Compound & Space group & System & Method & Remark & Surface energy σ [J m⁻²] & experiment \\
\hline
C40 TiSi$_2$(10-11) slab & - & - & r²SCAN & - & 1.60 & - \\
LaScNi$_2$Ga$_2$(10-11) slab & P-3m1 & terminated by half a layer of Sc, with Ni beneath & r²SCAN & - & 1.31 & - \\
half-Heusler ScPtSb(100) slab & F-43m & terminated by half a layer of Pt, with ScSb beneath & r²SCAN & - & 1.40 & - \\
hexagonal Sc$_3$In(10-13) slab & P6$_3$/mmc & - & r²SCAN & - & 1.34 & - \\
Sc$_4$O(221) slab & Cmce & - & r2SCAN+rVV10 & - & 1.39 & - \\
W7Mo & Im-3m & (321) surface & r²SCAN & - & 3.73 & - \\
Sr$_2$Th$_4$H$_{13}$(031) slab & Pmmm & - & r²SCAN & - & 0.84 & - \\
Bi$_2$AsTe(11-23) slab & R-3m & - & r2SCAN+rVV10 & - & 0.36 & - \\
Nb$_2$NiSi$_2$(100) slab & P4/mbm & non-spin-polarized & r²SCAN & - & 2.05 & - \\
Ti$_2$AlO$_5$(001) slab & Cmcm & film thickness 4.8 Å & optPBE-vdW & doubtful: it includes the strain energy of another functional's geometry & 1.54 & - \\
CrBr$_3$(21-30) slab & P6$_3$/mcm & - & r2SCAN+U+rVV10 & - & 0.13 & - \\
YZrRu$_2$(211) slab & P4/mmm & - & r²SCAN & - & 2.15 & - \\
WSi2 & Pnma & (100) surface & r²SCAN & - & 2.54 & - \\
Zn$_2$AuGaO$_4$(111) slab & I-42m & - & r²SCAN & perhaps lowered by a distortion & 0.71 & - \\
ordered Al$_{0.5}$Ga$_{0.5}$N(11-20) slab & P3m1 & film thickness 7.9 Å & LDA & doubtful: it includes the strain energy of another functional's geometry & 2.33 & - \\
LuCuO$_2$(01-12) slab & R-3m & O-terminated, with LuCu beneath & r²SCAN & - & 0.87 & - \\
beta-B2O3 & Cmc21 & (110) surface & r²SCAN & - & 0.63 & B2O3 (phase not stated): mean surface energy 0.096 J/m² (solid) \\
Ti$_2$Pd$_2$Cu(110) slab & Cmcm & - & r²SCAN & - & 1.80 & - \\
UNiSi$_2$(001) slab & Cmcm & - & r²SCAN & - & 1.59 & - \\
ordered Ge$_{0.125}$Si$_{0.875}$(100) slab & P-43m & - & r²SCAN & - & 1.57 & - \\
SnTa$_3$S$_6$(0001) slab & P6$_3$/mcm & - & r2SCAN+rVV10 & - & 0.31 & - \\
Nb2MnB4 & Immm & (110) surface & r²SCAN & - & 2.61 & - \\
VS$_3$(111) slab & Pnnm & - & r²SCAN & - & 0.46 & - \\
UAsP(001) slab & P4/nmm & terminated by half a layer of As, with U beneath & r²SCAN & - & 0.66 & - \\